DFT results

[DFT (r2SCAN)] AgMgGaTe3 (C2221, #20): volumetric mass density = 5.11 g/cc, energy relative to competing phases = 14 meV/atom, E_coh = 2.94 eV per atom
[DFT (r2SCAN)] CaRhSb2 (P4/nmm, #129): magnetic polarization J = 0.034 T, spin polarization P at the Fermi energy = 21 %
[DFT (r2SCAN)] La5CdSi2 (I4/mcm, #140): ρλ along the worst axis = 34.0 ×10⁻¹⁶ Ω m²
[HISS] Ru2Co2CuAl5 (P4/mmm, #123), (101) slab, 11.6 Å thick film: DOS within ~0.2 eV of EF = 0.216 states/eV per atom, maximum spin magnetic moment on a single atom = 1.922 Bohr magnetons
[PBEsol+DMFT] FeCo7 (Fm-3m, #225), Mn substituting for Fe, 1 out of 4: largest long-lived d-shell local moment in the paramagnetic state = 2.300 Bohr magnetons, max. instantaneous d moment = 2.912 Bohr magnetons
[r²SCAN+D3(BJ)] VWS4 (C2/m): heat of formation = -1.0 eV per atom
[TASK] MgHg4S4Te (I-4m2, #119): CBM effective mass = 0.07 m₀
[DFT (r2SCAN)] MnPd6Pt2 (C2/m): Mn 3d contribution to N(EF) in states per eV per Mn atom = 0.27, Pd 4d contribution to N(EF) in states per eV per Pd atom = 1.38, Pt 5d contribution to N(EF) in states per eV per Pt atom = 1.62
[DFT (r2SCAN)] Sc4Pt7Si2 (Pbam): per-atom electron population of the occupied Sc(3d) states = 1.8, occupied Sc 3d band centre relative to EF = -2.87 eV, per-atom electron population of the occupied Pt(5d) states = 9.0, occupied Pt 5d band centre relative to EF = -3.92 eV, per-atom electron population of the occupied Si(3p) states = 3.0, occupied Si 3p band centre relative to EF = -4.65 eV
[r²SCAN+rVV10] C15H16O4 (P21): average Bader charge of C = 0.24 e, average Bader charge of H = 0.07 e, average Bader charge of O = -1.17 e
[r²SCAN+U+rVV10] Cs3Mn2SnBr9 (P-3m1): formation energy relative to the convex hull = 20 meV/atom, volumetric mass density = 4.47 g/cc, energy of formation including the spin-orbit interaction = -1.522 eV per atom
[optB88-vdW] Zr4In2AlGa (Cmmm, #65), under biaxial strain of +2% in the (001) plane: DOS within ~0.4 eV of EF = 0.706 states/eV per atom